DFT results

At the r²SCAN level, CaPdH2 (space group P4/mmm) shows a volume of the conventional unit cell (Z = 1) of 48.00 Å³.

According to HSE06+D3, C$_{4}$H$_{10}$F$_{4}$PbS$_{2}$ (space group #14) has a volume of the conventional unit cell (84 atoms) of 918.8 Å³.

According to r²SCAN, EuAuGa (space group Pnma) has a volume of the conventional unit cell (Z = 4) of 268.3 Å³.

According to r2SCAN+U, TlCrMo$_{2}$O$_{8}$ (space group #164) has a volume of the conventional unit cell of 203.9 Å³, a number of atoms in the cell of 12 and a volume per atom of 16.99 Å³.